DFT results

| Compound | Space group | System | Method | Remark | Result |
|---|---|---|---|---|---|
| InCuSiS4 | I-4, no. 82 | (001) plane strained biaxially by +1% | PBEsol | - | energy difference ΔE with respect to the unstrained lattice 0.564 meV per atom; direction-averaged in-plane stress σ_ip (positive for tension) 0.426 GPa |
| spinel MgY2S4 | Fd-3m, no. 227 | Mg self-interstitial, at the defect's most favorable μ limit | r2SCAN with HSE06 band edges | further charges may be stable | ΔE_f(q = +2) with the Fermi energy at the VBM -3.74 eV; ΔE_f(q = +1) with the Fermi energy at the VBM -1.05 eV |
| C7H7NO2S | P21/c, no. 14 | - | r2SCAN + SOC | - | valence-band spin-splitting energy 0.00 meV; linear-in-k valence-band spin-splitting parameter 0.00 eV Å; conduction-electron spin splitting 0.00 meV; spin-splitting coefficient α_CB 0.00 eV Å |
| In8CoMg2 | P4/mmm, no. 123 | - | r²SCAN | - | size of the Co NMR quadrupolar coupling C_Q 11.7 MHz; Co NQR frequency ν_NQR (highest line) 2.50 MHz |